Calculated properties

## SnO2 [Pmn21]
DFT (r2SCAN) results
static refractive index n(0) averaged over directions: 2.198
measured: SnO2 (cassiterite, P42/mnm): refractive index 2.04 (at 589 nm, mean over polarisations)